First-principles data

When Ag2GeSiSe4 (space group Pmn21) is calculated with HSE06 hybrid DFT, the computed energy gap is 1.93 eV.
We ran HSE06 hybrid DFT on a (101̄1)-oriented surface of IrPt₂Sn₄ intermetallic (space group No. 166) (10.9 Å thick layer) and found that its computed energy gap is 0.00 eV.
When the random-alloy phase of CdGeAsP (space group No. 122) is calculated with HSE06 hybrid DFT, the computed energy gap is 1.09 eV.
When barium plutonium oxide (Ba₄PuO₅) (space group No. 79) is calculated with HSE06 hybrid DFT, the computed energy gap is 0.00 eV.
When Pt₂CoPdNi₄Si₄ (space group No. 38) is calculated with r2SCAN meta-GGA, the computed energy gap is 0.00 eV.
We ran r2SCAN meta-GGA on Y₂Ir₂In intermetallic (space group No. 71) (+3% (100) biaxial strain) and found that its computed energy gap is 0.00 eV.
When C10H13NaO9 (space group P-1) is calculated with HSE06 hybrid DFT, the computed energy gap is 6.69 eV.
We ran HSE06 hybrid DFT on calcium gallium fluoride (CaGaF₅) (space group No. 19) and found that its computed energy gap is 8.44 eV.
When Dy3Cu3Sb4 (space group I-43d) is calculated with HSE06 hybrid DFT (remark: 4f levels left out), the computed energy gap is 0.60 eV.
We ran HSE06 hybrid DFT on MnH2P2O7 (space group C2/c) and found that its computed energy gap is 5.82 eV.
We ran r2SCAN+rVV10 on rubidium sodium gold phosphide (Rb₃Na₂AuP₂) (space group No. 194) and found that its computed energy gap is 0.73 eV.
When ZnY2Pd3 (space group P4/mmm) (+1% biaxial strain in the (001) plane) is calculated with HSE06 hybrid DFT, the computed energy gap is 0.00 eV.